{"formula": "ordered CdSe0.5S0.5", "sg": "P3m1", "xc": "r2SCAN + spin-orbit coupling", "number density of carriers of each sign without doping at 600 K [cm⁻³]": 2.2e+14, "number density of carriers of each sign without doping at 900 K [cm⁻³]": 2e+16}
{"formula": "Bi3ScSe6", "sg": "P21/m", "xc": "HSE06 + spin-orbit coupling", "number density of carriers of each sign without doping at 300 K [cm⁻³]": 3.5e+14, "number density of carriers of each sign without doping at 600 K [cm⁻³]": 2.8e+17, "number density of carriers of each sign without doping at 900 K [cm⁻³]": 3.6e+18}